Zr₅ZnSb₃ (zirconium zinc antimonide) [P6₃/mcm] / PBEsol+SOC / T_c using a Morel–Anderson pseudopotential μ* of 0.10: 0.00 K / T_c using a Morel–Anderson pseudopotential μ* of 0.16: 0.00 K
MgPdBi intermetallic [F4̄3m] / r²SCAN / T_c using a Morel–Anderson pseudopotential μ* of 0.10: 0.18 K / T_c using a Morel–Anderson pseudopotential μ* of 0.16: 0.00 K
W6Ni6C [Fd-3m] / r²SCAN / T_c using a Morel–Anderson pseudopotential μ* of 0.10: 0.29 K / T_c using a Morel–Anderson pseudopotential μ* of 0.16: 0.00 K